Zn5PbSe2Te4 (space group P3m1) / PET-OMat-S (machine-learned potential) / volume: 29.9 Å³ per atom
Hf5TaC6 (space group C2/m), dilute Pd solute / r²SCAN (remark: it replaces C) / heat of solution at saturation: 3.63 eV / change of volume: 14.0 Å³ per solute atom
Cd3TeS2 (space group Fdd2), indium dopant on a cadmium site, site 16b at 0.02 0.08 0.51 / r²SCAN+rVV10 with HSE06 band edges / transition level above valence band (+1/0): 1.65 eV / transition level below conduction band (+1/0): 0.02 eV
SrEuAl3O7 (space group Cmm2) / r²SCAN / site moments (Eu): 5.97 μB
ZnPt4Ca2Sb3 (space group P-4m2) / r²SCAN / field gradient Vzz (Ca): 0.26 ×10²¹ V/m² / field gradient's asymmetry (Ca): 0.93 / quadrupole coupling size (Ca): 0.260 MHz / highest NQR line (Ca): 0.051 MHz / field gradient Vzz (Zn): 1.63 ×10²¹ V/m² / field gradient's asymmetry (Zn): 0.00
Ge3Si3As (space group Pnma) / r²SCAN / shear modulus: 20 GPa / Young's modulus: 54 GPa
Zn0.5Cd0.0625Mg0.4375S0.25Se0.75/Zn0.3125Mg0.6875S0.5Se0.5 heterojunction on ZnSe(001) / HSE06 + spin-orbit coupling / electron barrier from the first layer into the second: 0.153 eV / hole barrier from the first layer into the second: 0.398 eV / calculated first layer's gap: 2.847 eV / calculated second layer's gap: 3.398 eV
InNiGe (space group Cmce) / r²SCAN / volume: 17.0 Å³ per atom
Ga2NbHf2 (space group P4/mbm) / r²SCAN / states at the Fermi level per eV per atom of its element (Hf 5d): 0.75 / states at the Fermi level per eV per atom of its element (Nb 4d): 1.48 / states at the Fermi level per eV per atom of its element (Ga 4s): 0.005 / states at the Fermi level per eV per atom of its element (Ga 4p): 0.14
hexagonal Mg(0001)/L21 Co2FeSi(110) stack / r²SCAN+rVV10 / work of separation: 2.37 J/m² / shortest distance across: 2.50 Å / contact potential: -1.03 eV
Sr3GaN3 (space group P63/m) / r²SCAN / static dielectric constant: 14.1
ZrPdSn (space group F-43m) / r²SCAN / formation energy: -0.86 eV per atom
RhPt3Al4 (space group R3) / r²SCAN / permittivity at 633 nm (ε1): 1.2 / permittivity at 633 nm (ε2): 18
Pb3Zr5 (space group P63/mcm) / r²SCAN / density of states within about 0.4 eV of the Fermi level: 0.643 states/eV per atom
cubic elpasolite HoNaRb2F6 / r²SCAN / mean Bader basin volume (Rb): 25.6 Å³ / mean Bader basin volume (Na): 7.7 Å³ / mean Bader basin volume (Ho): 12.5 Å³ / mean Bader basin volume (F): 16.5 Å³
SmNaSe2 (space group R-3m) / r²SCAN + spin-orbit coupling / undoped conductivity over relaxation time (900 K): 4.5e-05 ×10¹⁸ per Ω m s